Computed values

Within r2SCAN+rVV10, Au2Br6Tc (C2/c) is found to have a net magnetization of 0.00 μB per atom.